DFT results

r²SCAN+D4 run on (C2H3N)(CNI) (R3m) finished: unit cell volume (hexagonal axes, 27 atoms) = 437.4 Å³